Simulation summary

delta-SrSiO₃, V_{Si}, on the 2i (0.38, 0.66, 0.71) site / r2SCAN with HSE06 band edges (remark: further charges may be stable) / N_unpaired (q = +2) 2 / N_unpaired (q = +1) 1 / N_unpaired (q = 0) 2 / N_unpaired (q = -1) 1 / N_unpaired (q = -2) 0.00 / N_unpaired (q = -4) 0.00